Calculated properties

We ran r2SCAN+D3(BJ) on Te4O6ClF3 (space group P1, triclinic) and found that its volume is 15.6 Å³/atom. When GeSbSe (space group Pnna, orthorhombic) is calculated with r2SCAN+rVV10, the field gradient Vzz (Sb) is -19.4 ×10²¹ V/m², the field gradient's asymmetry (Sb) is 0.24, the quadrupole coupling size (Sb) is 255 MHz, the highest NQR line (Sb) is 75.7 MHz, the field gradient Vzz (Se) is -36.9 ×10²¹ V/m² and the field gradient's asymmetry (Se) is 0.37. When potassium rhodium oxide (KRhO2) (space group P6_3/mmc, hexagonal) is calculated with DFT-r2SCAN, the mean Bader basin volume (K) is 15.8 Å³, the mean Bader basin volume (Rh) is 12.8 Å³ and the mean Bader basin volume (O) is 10.8 Å³. We ran DFT-r2SCAN on magnesium tantalum niobium nitride (Mg4TaNbN6) (space group Cm, monoclinic) (under 7.5 GPa pressure) and found that its static dielectric constant is 27.2. When a missing O atom (v_O) in mercury palladium oxide (HgPdO2) (space group P2_1/c, monoclinic) is calculated with the study of a defect in DD-RSH-CAM (with r2SCAN+rVV10's lattice and size correction), the defect's acceptor level by DD-RSH-CAM, above the valence-band top is 2.08 eV and the distance of the anion vacancy's deepest level from a band edge, by DD-RSH-CAM is 0.82 eV. We ran DFT-r2SCAN on molybdenum cobalt boride (MoCo2B4) (space group Immm, orthorhombic) and found that its absorption of a small sphere in water (400 to 700 nm) is 13 μm²/μm³ and its absorption of a small sphere in water (700 to 1350 nm) is 3.8 μm²/μm³. When a (001) thin film of cobalt selenide (CoSe2) (around 10 angstroms thick, outermost selenium swapped out for tellurium) is calculated with DFT-HSE06, the calculated band gap is 0.00 eV. When Bi on O's site in Ba4Bi2O (space group I4mm) (in the growth that favours it most) is calculated with r2SCAN+rVV10 with HSE06 band edges (remark: further charges may be stable), the formation energy with Fermi level in mid gap is 2.79 eV.